DFT results

crystal; symmetry; method; result
α-cobalt iodide; P-3m1, #164; r2SCAN+U+rVV10; electron mass (in the ab plane) 8.2 m_e
C13H8Br3NO; P-1, #2; r2SCAN+rVV10; "electron mass (at 7° from a) 4.0 m_e; electron mass (at 10° from the normal to the ac plane) 14 m_e; electron mass (at 5° from the normal to the ab plane) 40 m_e"
PtRu2O6; P-3m1; r2SCAN; "electron mass (in the ab plane) 2.6 m_e; electron mass (along c) 0.99 m_e"
K2Nd2US6 (potassium neodymium uranium sulfide); C2/m, #12; r2SCAN+rVV10; "electron mass (along a) 2.0 m_e; electron mass (along b) 2.9 m_e"